Simulation summary

According to r²SCAN, monoclinic LaTaSe3 (space group C2/m) has a product of resistivity and electron mean free path along the least favourable axis of 171 ×10⁻¹⁶ Ω m². At the r²SCAN level, Sc2CuGa2 (space group C2/m) shows a product of resistivity and electron mean free path along the least favourable axis of 33.3 ×10⁻¹⁶ Ω m². At the r²SCAN level, Sc2Mo (space group P4/nmm) shows a product of resistivity and electron mean free path along the least favourable axis of 36.0 ×10⁻¹⁶ Ω m² and a degree of spin polarization of the current of -8 %. According to r²SCAN, CeCoIn5 (space group P4/mmm) has a product of resistivity and electron mean free path along the least favourable axis of 26.8 ×10⁻¹⁶ Ω m². At the r²SCAN+rVV10 level, monoclinic Y4AlTeSe2 (space group P2/m) shows a product of resistivity and electron mean free path along the least favourable axis of 32.3 ×10⁻¹⁶ Ω m². According to r²SCAN, monoclinic Ca6Cu2N (space group P2_1/c) has a product of resistivity and electron mean free path along the least favourable axis of 37.2 ×10⁻¹⁶ Ω m². According to r²SCAN, rhombohedral Cu6Zn8Si (space group R-3) has a product of resistivity and electron mean free path along the least favourable axis of 16.5 ×10⁻¹⁶ Ω m². According to r²SCAN, tetragonal ZnGa8Al5 (space group I-4) has a product of resistivity and electron mean free path along the least favourable axis of 14.2 ×10⁻¹⁶ Ω m². At the r²SCAN level, tetragonal Ca2Pt4CuSb3 (space group P-4m2) shows a product of resistivity and electron mean free path along the least favourable axis of 28.5 ×10⁻¹⁶ Ω m². At the r²SCAN level, tetragonal Hf2ZrNi2 (space group P4/mbm) shows a product of resistivity and electron mean free path along the least favourable axis of 23.5 ×10⁻¹⁶ Ω m². According to r²SCAN, LiMgGe (space group Pmmn) has a product of resistivity and electron mean free path along the least favourable axis of 275 ×10⁻¹⁶ Ω m². According to r²SCAN, monoclinic Mn2Ga2Sn (space group C2/m) has a product of resistivity and electron mean free path along the least favourable axis of 35.1 ×10⁻¹⁶ Ω m². According to r²SCAN, monoclinic La2PtZn2 (space group C2/m) has a product of resistivity and electron mean free path along the least favourable axis of 26.0 ×10⁻¹⁶ Ω m². According to r²SCAN, orthorhombic La3Rh2Zn2Si4 (space group Immm) has a product of resistivity and electron mean free path along the least favourable axis of 24.3 ×10⁻¹⁶ Ω m². According to r²SCAN, orthorhombic Sc2MgRh (space group Immm) has a product of resistivity and electron mean free path along the least favourable axis of 27.2 ×10⁻¹⁶ Ω m². At the r²SCAN level, TiPtZn (space group P-3m1) shows a product of resistivity and electron mean free path along the least favourable axis of 32.8 ×10⁻¹⁶ Ω m². At the r²SCAN level, tetragonal ScAg6Si2 (space group P4/mmm) shows a product of resistivity and electron mean free path along the least favourable axis of 15.0 ×10⁻¹⁶ Ω m². According to r²SCAN, orthorhombic Ba2Fe4AsP3 (space group Amm2) has a product of resistivity and electron mean free path along the least favourable axis of 127 ×10⁻¹⁶ Ω m². At the r²SCAN level, trigonal Ti3O (space group P312) shows a product of resistivity and electron mean free path along the least favourable axis of 45.0 ×10⁻¹⁶ Ω m². At the r²SCAN level, tetragonal La2Pd4AgAs3 (space group P-4m2) shows a product of resistivity and electron mean free path along the least favourable axis of 42.9 ×10⁻¹⁶ Ω m². At the r²SCAN level, tetragonal Sr2ScPt4Ge3 (space group P-4m2) shows a product of resistivity and electron mean free path along the least favourable axis of 36.3 ×10⁻¹⁶ Ω m². At the r²SCAN level, Ta6WRh (space group I4/mmm) shows a product of resistivity and electron mean free path along the least favourable axis of 18.7 ×10⁻¹⁶ Ω m². According to r²SCAN, tetragonal Y2SnSi2 (space group P4/mbm) has a product of resistivity and electron mean free path along the least favourable axis of 22.2 ×10⁻¹⁶ Ω m². At the r²SCAN level, SrAg2Si2 (space group P4/nmm) shows a product of resistivity and electron mean free path along the least favourable axis of 20.0 ×10⁻¹⁶ Ω m².